| Compound | Symmetry | Method | Largest lasting moment of a d shell in the paramagnet [μB] | Largest instantaneous moment of a d shell [μB] |
|---|---|---|---|---|
| Sr8Ir4Fe3Co | R3m | PBEsol+DMFT | 2.162 | 2.470 |